We ran DFT-r2SCAN on CaNb₃O₆ (space group P6₃22) and found that its magnetic moment per formula unit is 0.00 μB.
When HfV₂O₆ (space group C2/m) is calculated with DFT-HSE06 (remark: the magnetic order is undecided), the magnetic moment is 0.00 μB/formula unit.
When Ag₃VTe₄ (space group P4̄3m) is calculated with r²SCAN+rVV10, the magnetic moment is 0.00 μB per formula unit.
When FeCo₅Ge₃ (space group P6₃/mcm) is calculated with DFT-r2SCAN, the total magnetic moment is 4.5 μB/formula unit.
We ran DFT-PBEsol on CuGeO₃ (space group P2₁/c) (remark: doubtful: two programs disagree under PBEsol; other calculations of this phase find no net moment) and found that its magnetic moment is 1.0 μB/formula unit.
We ran DFT-r2SCAN on BaGdMo₂N₅ (space group P4/mmm) (remark: the magnetic order is undecided) and found that its magnetic moment per formula unit is 6.46 μB.
When GdPtAl₄Ge₂ (space group R3̄m) is calculated with DFT-HSE06 (remark: another spin order may be lower), the total magnetic moment per formula unit is 7.14 μB.
We ran DFT-r2SCAN on NaLiSrFeN₂ (space group P4̄n2) and found that its total magnetic moment is 0.00 μB per formula unit.
We ran DFT-PBEsol on LiVF₃ (space group R3̄) and found that its total spin moment per formula unit is 0.00 μB.
When Ag2MnPbTe4 (space group I-42m) is calculated with DFT-r2SCAN (remark: another spin order may be lower), the total spin moment is 4.20 μB/formula unit.
We ran DFT-r2SCAN on Zr5Sn4O15 (space group P-1) and found that its magnetic moment is 0.00 μB per formula unit.
We ran r²SCAN+rVV10 on NbSCl (space group P6₃mc) and found that its total magnetic moment per formula unit is 0.00 μB.
When ScV₅C₆ (space group C2/m) is calculated with DFT-r2SCAN, the total spin moment is 0.00 μB/formula unit.
When Ba₂TaGaAs₄ (space group I4̄) is calculated with DFT-HSE06, the magnetic moment per formula unit is 0.00 μB.
When Nb₂VO₃ (space group P4/mmm) is calculated with DFT-PBEsol (remark: the magnetic order is undecided), the magnetic moment per formula unit is 0.28 μB.
We ran r²SCAN+D4 on Au₃IBr (space group Cmcm) and found that its net moment is 0.00 μB/formula unit.
When Nb2AuAl3 (space group P4/mmm) is calculated with DFT-r2SCAN, the total magnetic moment is 0.00 μB per formula unit.
When TlBaPbBiAsF₅ (space group P3m1) is calculated with rev-vdW-DF2, the magnetic moment is 0.00 μB/formula unit.
We ran DFT-r2SCAN on LiHf2N3 (space group Immm) and found that its total magnetic moment is 0.00 μB per formula unit.
When delafossite SmCuO₂ is calculated with DFT-HSE06 (remark: other calculations of this phase find no net moment), the total spin moment is 5.0 μB per formula unit.
We ran r²SCAN+U on AgCuFeCrO4 (space group P2/m) (remark: the magnetic order is undecided) and found that its net magnetisation per formula unit is 2.0 μB.
When Li₂AgSn₂ (space group I4₁/amd) is calculated with DFT-r2SCAN, the total spin moment per formula unit is 0.00 μB.
When LaAuO₂F₂ (space group C2/c) is calculated with DFT-r2SCAN, the total spin moment per formula unit is 0.00 μB.
When MnAu₂Ag₆ (space group P1̄) is calculated with HISS (remark: another spin order may be lower), the total spin moment per formula unit is 4.66 μB.